Calculated properties

With r2SCAN, we obtain for InPb₂ (space group #139) a unit cell volume of 178.5 Å³ and a number of formula units Z of 2.

Calculations on In6P3As2Sb (space group P3m1) with PW91 yield a unit cell volume of 353.8 Å³ and a number of atoms in the cell of 12.

With r2SCAN+rVV10, we obtain for Cs₃Na₃Bi₂ (space group #156) a volume of the unit cell of 352.6 Å³ and a number of formula units Z of 1.

With optB86b-vdW, we obtain for ZnGaPS (space group #160) a volume of the unit cell (hexagonal axes) of 484.8 Å³ and a number of formula units Z of 6.

With SOGGA, we obtain for TlRhCrO₆ (space group #149) a unit cell volume (Z = 1) of 102.9 Å³.

With r2SCAN+rVV10, we obtain for SrCaW2O8 (space group I-4) a cell volume (24 atoms) of 326.3 Å³.

With PBEsol, we obtain for ZrTi₂ (space group #187) a unit cell volume (3 atoms) of 54.82 Å³ and a volume per atom of 18.27 Å³.

With MACE-MPA-0 (machine-learned potential), we obtain for Ba₆Se₃TeS₂ (space group #12) a unit-cell volume (24 atoms) of 891.5 Å³.